Computed values

With r²SCAN, we obtain for FeCo2 (Cmmm) a Bader volume averaged over Fe sites of 10.9 Å3 and a Bader volume averaged over Co sites of 11.4 Å3.